DFT results

- orthorhombic AgIn2SbTe2 in Cmc2_1, no. 36, Sn-on-In substitution, in the growth regime where the defect forms most readily: r²SCAN+rVV10 with HSE06 band edges formation energy for E_F in the middle of the band gap 0.73 eV
- Rb2NaLiS2 in P-4m2: PET-OMat-S (machine-learned potential) enthalpy of formation -1.11 eV/atom